PBEsol, quasi-harmonic to first order, at constant pressure, with the electrons' part, if any run on EuGe2-type barium disilicide (BaSi2) finished: isobaric heat capacity Cp at 300 K (PBEsol) = 69.9 J/(mol K)
PBEsol, quasi-harmonic to first order, at constant pressure run on ZrTiN2 in R-3m finished: isobaric heat capacity Cp at 300 K (PBEsol) = 78.8 J/(mol K)